Computed values

Ca3Si4 (P21/m) by DFT-r2SCAN -> volume 22.6 Å³ per atom